First-principles data

Task: estimate the DFT-r2SCAN result for Li2ScHfPd2In2 (P-4m2).
Answer: distance to the convex hull 0.0 meV atom⁻¹, cohesive energy 3.95 eV/atom, DOS(E_F) 0.47 per eV per atom, unrenormalized Sommerfeld coefficient γ_0 8.88 mJ/(mol K²), density ρ 8.20 g/cm^3 and formation energy E_f calculated with spin–orbit coupling (SOC) -0.630 eV/atom

Q: What does PBEsol+DMFT give for MnAl5Cd (Ama2)?
A: The Sommerfeld parameter γ is 11.228 mJ/(mol K²).

Task: estimate the DFT-r2SCAN result for Sr2Pd3ZnSb4 (P-4m2).
Answer: distance to the convex hull 22 meV atom⁻¹, cohesive energy 3.51 eV/atom, DOS(E_F) 0.32 per eV per atom, unrenormalized Sommerfeld coefficient γ_0 7.6 mJ/(mol K²), density ρ 7.34 g/cm^3 and formation energy E_f calculated with spin–orbit coupling (SOC) -0.755 eV/atom

Task: estimate the DFT-r2SCAN result for Sr2RhPt3In4 (P-4m2).
Answer: distance to the convex hull 29 meV atom⁻¹, cohesive energy 4.31 eV/atom, DOS(E_F) 0.41 per eV per atom, unrenormalized Sommerfeld coefficient γ_0 9.6 mJ/(mol K²), density ρ 9.57 g/cm^3 and formation energy E_f calculated with spin–orbit coupling (SOC) -0.725 eV/atom

Q: What does DFT-r2SCAN give for Zn3Ga2Al3 (Immm)?
A: The distance to the convex hull is 74 meV atom⁻¹, the cohesive energy is 2.54 eV/atom, the DOS(E_F) is 0.31 per eV per atom, the unrenormalized Sommerfeld coefficient γ_0 is 5.84 mJ/(mol K²) and the density ρ is 5.47 g/cm^3.

Q: What does DFT-r2SCAN give for RhPd2Pt5 (Fmmm)?
A: The distance to the convex hull is 6 meV atom⁻¹, the cohesive energy is 5.28 eV/atom, the DOS(E_F) is 1.10 per eV per atom, the unrenormalized Sommerfeld coefficient γ_0 is 20.72 mJ/(mol K²), the density ρ is 17.79 g/cm^3 and the formation energy E_f calculated with spin–orbit coupling (SOC) is -0.032 eV/atom.

Q: What does DFT-r2SCAN give for La2ScMg3 (P4/mmm)?
A: The distance to the convex hull is 45 meV atom⁻¹, the cohesive energy is 2.91 eV/atom, the DOS(E_F) is 0.89 per eV per atom, the unrenormalized Sommerfeld coefficient γ_0 is 12.60 mJ/(mol K²) and the density ρ is 3.83 g/cm^3.

Task: estimate the DFT-r2SCAN result for 6H-BaRuO3 (P63/mmc).
Answer: distance to the convex hull 0.0 meV atom⁻¹, cohesive energy 5.42 eV/atom, DOS(E_F) 0.24 per eV per atom, unrenormalized Sommerfeld coefficient γ_0 2.85 mJ/(mol K²) and density ρ 7.07 g/cm^3

Q: What does DFT-r2SCAN give for amorphous Zr-Cu-Al-Ni (30 at.% Cu, 10 at.% Al and 5 at.% Ni, balance Zr) (remark: a learned potential made the glass)?
A: The vibrational entropy at 300 K is 4.34 k_B per atom and the zero-point energy is 28.6 meV atom⁻¹.

Q: What does r2SCAN+rVV10 give for Cs5PtBi2 (R-3m)?
A: The distance to the convex hull is 34 meV atom⁻¹, the cohesive energy is 2.35 eV/atom, the DOS(E_F) is 0.49 per eV per atom, the unrenormalized Sommerfeld coefficient γ_0 is 9.20 mJ/(mol K²), the density ρ is 5.96 g/cm^3 and the formation energy E_f calculated with spin–orbit coupling (SOC) is -0.458 eV/atom.

Q: What does r2SCAN+rVV10 give for Th3P4-type Th3As4?
A: The S_vib(50 K) is 32.9 J/(mol K), the S_vib(100 K) is 102.2 J/(mol K), the S_vib(200 K) is 204.4 J/(mol K), the S_vib(298 K) is 270.2 J/(mol K), the S_vib(600 K) is 389.9 J/(mol K) and the S_vib(1000 K) is 478.8 J/(mol K).

Task: estimate the DFT-r2SCAN result for ScCu2Zn9 (P6/mmm).
Answer: distance to the convex hull 60 meV atom⁻¹, cohesive energy 2.23 eV/atom, DOS(E_F) 0.23 per eV per atom, unrenormalized Sommerfeld coefficient γ_0 6.5 mJ/(mol K²) and density ρ 7.33 g/cm^3

Q: What does DFT-r2SCAN give for LaCrO4(OH) (P21/c)?
A: The isochoric heat capacity C_V at T = 50 K is 31.2 J/(mol K), the isochoric heat capacity C_V at T = 100 K is 69.6 J/(mol K), the isochoric heat capacity C_V at T = 200 K is 114.4 J/(mol K), the isochoric heat capacity C_V at T = 298 K is 139.2 J/(mol K), the isochoric heat capacity C_V at T = 600 K is 172.8 J/(mol K) and the isochoric heat capacity C_V at T = 1000 K is 184.8 J/(mol K).

Q: What does DFT-r2SCAN give for DyCo2B2 (I4/mmm)?
A: The S_vib(50 K) is 6.5 J/(mol K), the S_vib(100 K) is 26.0 J/(mol K), the S_vib(200 K) is 67.0 J/(mol K), the S_vib(298 K) is 102.0 J/(mol K), the S_vib(600 K) is 177.5 J/(mol K) and the S_vib(1000 K) is 238.5 J/(mol K).

Task: estimate the DFT-r2SCAN result for Sr3Cu2Ga4 (C2/m).
Answer: distance to the convex hull 54 meV atom⁻¹, cohesive energy 3.11 eV/atom, DOS(E_F) 0.47 per eV per atom, unrenormalized Sommerfeld coefficient γ_0 9.90 mJ/(mol K²) and density ρ 5.19 g/cm^3

Q: What does DFT-r2SCAN give for Nd(HCO2)3 (R3m)?
A: The isochoric heat capacity C_V at T = 50 K is 32 J/(mol K), the isochoric heat capacity C_V at T = 100 K is 94 J/(mol K), the isochoric heat capacity C_V at T = 200 K is 150 J/(mol K), the isochoric heat capacity C_V at T = 298 K is 176 J/(mol K), the isochoric heat capacity C_V at T = 600 K is 234 J/(mol K) and the isochoric heat capacity C_V at T = 1000 K is 274 J/(mol K).

Q: What does r2SCAN+rVV10 give for AgAlTeS (Cc)?
A: The S_vib(50 K) is 27.6 J/(mol K), the S_vib(100 K) is 60.8 J/(mol K), the S_vib(200 K) is 110.8 J/(mol K), the S_vib(298 K) is 145.6 J/(mol K), the S_vib(600 K) is 212.0 J/(mol K) and the S_vib(1000 K) is 262.4 J/(mol K).

Q: What does DFT-r2SCAN give for MgCu (Pm-3m)?
A: The distance to the convex hull is 50 meV atom⁻¹, the cohesive energy is 2.86 eV/atom, the DOS(E_F) is 0.28 per eV per atom, the unrenormalized Sommerfeld coefficient γ_0 is 1.32 mJ/(mol K²) and the density ρ is 4.81 g/cm^3.

Q: What does DFT-r2SCAN give for Ca3Cu7Ga2 (R-3m)?
A: The distance to the convex hull is 65 meV atom⁻¹, the cohesive energy is 3.45 eV/atom, the DOS(E_F) is 0.42 per eV per atom, the unrenormalized Sommerfeld coefficient γ_0 is 11.8 mJ/(mol K²) and the density ρ is 5.92 g/cm^3.

Q: What does DFT-r2SCAN give for ZnIn8Bi2 (Immm)?
A: The distance to the convex hull is 75 meV atom⁻¹, the cohesive energy is 2.25 eV/atom, the DOS(E_F) is 0.44 per eV per atom, the unrenormalized Sommerfeld coefficient γ_0 is 11.6 mJ/(mol K²), the density ρ is 7.71 g/cm^3 and the formation energy E_f calculated with spin–orbit coupling (SOC) is 0.040 eV/atom.

Task: estimate the PBEsol+DMFT result for antiperovskite Ni3ZnC (-0.8% equibiaxial strain in (001)).
Answer: Sommerfeld parameter γ 11.930 mJ/(mol K²)

Q: What does r2SCAN, harmonic, at constant volume give for NbV2C (Cmcm)?
A: The lattice specific heat at 298 K in the harmonic approximation (r2SCAN) is 80.8 J/(mol K).

Q: What does DFT-r2SCAN give for Ca2MgSn (P4/mmm)?
A: The distance to the convex hull is 109 meV atom⁻¹, the cohesive energy is 2.75 eV/atom, the DOS(E_F) is 0.30 per eV per atom, the unrenormalized Sommerfeld coefficient γ_0 is 2.80 mJ/(mol K²), the density ρ is 3.27 g/cm^3 and the formation energy E_f calculated with spin–orbit coupling (SOC) is -0.471 eV/atom.

Q: What does PBEsol+DMFT give for TiIrCo (P63/mmc)?
A: The Sommerfeld parameter γ is 6.705 mJ/(mol K²).